Calculated properties

Formula & Symmetry & Theory & Remark & Result \\
\hline
Si5C & Imm2 & r²SCAN & - & conventional cell volume 196.1 Å³; number of atoms in the cell 12 \\
Al2O3 (alumina) & Pbcn & r²SCAN & - & conventional cell volume 166.0 Å³; number of atoms in the cell 20 \\
TaV2In & Cmcm & r²SCAN & - & conventional cell volume 271.2 Å³; number of atoms in the cell 16; volume per atom 16.95 Å³ \\
Sr2K2TeO6 & C2/m & r²SCAN & - & conventional cell volume (Z = 2) 400.8 Å³ \\
Ga2In3P2As3 & Cm & r²SCAN & - & conventional cell volume 499.3 Å³; number of formula units Z 2 \\
CaSiGe & R3m & r²SCAN & - & conventional cell volume (hexagonal axes, Z = 3) 208.3 Å³ \\
AlFeOsTi & F-43m & r²SCAN & - & conventional cell volume 213.7 Å³; number of formula units Z 4 \\
LaMgSi & P4/nmm & r²SCAN & - & conventional cell volume 146.2 Å³; number of atoms in the cell 6; volume per atom 24.36 Å³ \\
Th2KSe6 & I4/mmm & r²SCAN+rVV10 & - & conventional cell volume 485.1 Å³; number of atoms in the cell 18 \\
HfNi4Li & F-43m & AM05 & - & conventional cell volume (Z = 4) 294.9 Å³ \\
In2Y3Sr & Pmc2_1 & PET-OMAD-S (machine-learned potential) & - & conventional cell volume 348.5 Å³; number of atoms in the cell 12 \\
Sc6Bi3TeSe2 & C2/m & TM & - & conventional cell volume (24 atoms) 574.4 Å³ \\
Ba2CoSbO6 & I4/mmm & r²SCAN+U & - & conventional cell volume (Z = 2) 267.4 Å³ \\
IrYPO & P4/nmm & r²SCAN & - & conventional cell volume 124.8 Å³; number of formula units Z 2 \\
Cu2Ni3Y & P6/mmm & r²SCAN & - & conventional cell volume 81.84 Å³; number of atoms in the cell 6 \\
AuFe & P4/mmm & r²SCAN & - & conventional cell volume (Z = 1) 30.12 Å³; volume per atom 15.06 Å³ \\
MgGeAs2 (magnesium germanium arsenide) & Pna2_1 & GGA-PBEsol & - & conventional cell volume 395.4 Å³; number of atoms in the cell 16; volume per atom 24.71 Å³ \\
AlZnNi3La & P2/m & MACE-MPA-0 (machine-learned potential) & - & conventional cell volume 94.68 Å³; number of formula units Z 1 \\
Ni3CoGe2Si2 & Pmm2 & r²SCAN & - & conventional cell volume (Z = 2) 192.3 Å³; volume per atom 12.02 Å³ \\
BaRuO3 & P63/mmc & r²SCAN & - & conventional cell volume 144.9 Å³; number of atoms in the cell 10; volume per atom 14.49 Å³ \\
Fe3Ge & Pm-3m & GGA-PBEsol & - & conventional cell volume (Z = 1) 46.54 Å³ \\
SnCsH & P2_1/m & PET-OMat-S (machine-learned potential) & - & conventional cell volume 211.6 Å³; number of formula units Z 2 \\
MnMgO2 & R-3m & LDA & not the ground state & conventional cell volume (hexagonal axes, 12 atoms) 117.4 Å³ \\
ZnPd2Sc & P4/mmm & PET-OMat-S (machine-learned potential) & - & conventional cell volume (4 atoms) 64.94 Å³ \\
AgCdCO3H & P-6m2 & vdW-DF-cx & - & conventional cell volume 83.99 Å³; number of formula units Z 1 \\
CoRbAsO4 & Pna2_1 & PBE+U & - & conventional cell volume 491.4 Å³; number of atoms in the cell 28 \\
beta-tellurium trioxide & - & r²SCAN+D4 & - & conventional cell volume (hexagonal axes) 273.4 Å³; number of formula units Z 6 \\
Ni3Te5 & P63/mmc & r²SCAN+rVV10 & - & conventional cell volume (Z = 2) 345.0 Å³ \\
NbTiSi4 & C2/m & GGA-PBEsol & - & conventional cell volume 343.2 Å³; number of atoms in the cell 24 \\
ZrScS & P4/nmm & SevenNet-0 (machine-learned potential) & - & conventional cell volume 118.8 Å³; number of atoms in the cell 6 \\
RhFeTaTi & F-43m & GGA-PBEsol & - & conventional cell volume 229.1 Å³; number of formula units Z 4 \\
Zn2Hf5O12 & P-1 & PBE0 & - & conventional cell volume 220.8 Å³; number of atoms in the cell 19 \\